formula & symmetry & case & theory & VBM depth below vacuum [eV] \\
\hline
Zn2GeTe4 (100) surface & I-4, No. 82 & - & r2SCAN & 4.96 \\
SrSiS3 (100) surface & C2/m, No. 12 & Sr termination above 2 S, from the bulk band edges & r2SCAN & 6.20 \\
FeVO4·H2O (1-10) surface & P-1, No. 2 & H (out of H2O) termination above OH (out of H2O) and O, from the bulk band edges & r2SCAN+U & 7.50 \\
zinc-blende GeSi & F-43m & (210) surface & r2SCAN & 4.83 \\
lutetium copper oxide (LuCu2O4) & C2/c, No. 15 & (11-1)-oriented surface, O termination above LuO, from the bulk band edges & r2SCAN & 5.17 \\
silver copper oxide (AgCu3O2) & R-3m, No. 166 & (0001)-oriented surface, O termination above AgCu3, from the bulk band edges & HSE06 & 5.68 \\
SrBPO5 (strontium borophosphate) & P3121, No. 152 & (10-10)-oriented surface & r2SCAN & 7.08 \\
calcium lanthanum tantalum oxide (Ca2LaTaO6) & P21, No. 4 & (100)-oriented surface & r2SCAN & 5.75 \\
Ag2ZnSiTe4 (102) surface & I-42m, No. 121 & - & r2SCAN+rVV10 & 5.30 \\
AlVO4 (aluminium vanadate) & C2221, No. 20 & (100)-oriented surface, Al termination above 2 O, from the bulk band edges & HSE06 & 9.18 \\
barium beryllium arsenide (BaBe2As2) & I4/mmm, No. 139 & (103)-oriented surface & r2SCAN+rVV10 & 3.84 \\
barium zirconium sulfide (Ba6ZrS8) & Fm-3m, No. 225 & (100)-oriented surface, S termination above Ba4S2, from the bulk band edges & HSE06 & 4.86 \\